First-principles data

Si(As) in Ru3Ti2As2 (space group No. 160) (at (0, 0, 0.25) on Wyckoff site 3a, growth optimized to form this defect) was studied in r2SCAN with HSE06 band edges, where its formation energy with the Fermi level at midgap equals 0.17 eV.